Simulation summary

Q: What does r²SCAN give for Cu3TaSe2S2 [Cmm2, no. 35]?
A: The √⟨u²⟩ per Cartesian component for Cu at 0 K is 0.051 Å, the √⟨u²⟩ per Cartesian component for Ta at 0 K is 0.030 Å, the √⟨u²⟩ per Cartesian component for Se at 0 K is 0.042 Å and the √⟨u²⟩ per Cartesian component for S at 0 K is 0.050 Å.

Task: estimate the r2SCAN+U result for Zn2MnTeO6 [C2/c, no. 15].
Answer: b-axis hole effective mass 1.6 m0, effective mass of holes in a direction inclined at 4° to [10−1] 4.8 m0 and effective mass of holes in a direction inclined at 28° to [101] 14 m0

Q: What does r²SCAN give for CsMgZn3P3 [Pmm2, no. 25]?
A: The Vzz at the Cs nucleus is -4.16 ×10²¹ V/m², the ηQ(Cs) is 0.10, the magnitude of e²qQ/h at the Cs site is 0.345 MHz, the highest Cs NQR frequency is 0.074 MHz, the Vzz at the Mg nucleus is -1.47 ×10²¹ V/m² and the ηQ(Mg) is 0.53.

Q: What does r2SCAN+rVV10 give for YInSe2 [R-3m]?
A: The K/μ is 1.70, the vl is 3.78 km/s, the shear wave velocity is 2.17 km/s, the average sound velocity is 2.41 km/s, the Debye characteristic temperature is 236 K and the minimum lattice thermal conductivity κ_min is 0.49 W/m-K.

Q: What does r²SCAN give for LaCuAs2 [P4/nmm]?
A: The number of 5d electrons per lanthanum atom in filled states is 2.1, the number of 4f electrons per lanthanum atom in filled states is 0.2, the lanthanum 4f band centre (filled states only, Fermi level at zero) is -1.69 eV, the number of 3d electrons per copper atom in filled states is 9.7, the copper 3d band centre (filled states only, Fermi level at zero) is -2.88 eV and the number of 4s electrons per arsenic atom in filled states is 1.6.

Q: What does r2SCAN with HSE06 band edges give for Mg incorporated on the In sublattice in BaIn2O4 [P2_1/m, no. 11] (2e Wyckoff site, (x, y, z) = (0.84, 0.25, 0.89))?
A: The 300 K emission peak width (FWHM) for capture of a CBM electron by the 0 charge state is 0.55 eV.

Q: What does r²SCAN give for W5Mo [P4/mmm] (remark: without LO-TO splitting)?
A: The highest Γ-point phonon frequency is 251 cm^-1.

Q: What does r²SCAN give for Sc5ZrZn3 [P6_3/mcm, no. 193]?
A: The mean atomic volume is 20.3 Å3/atom.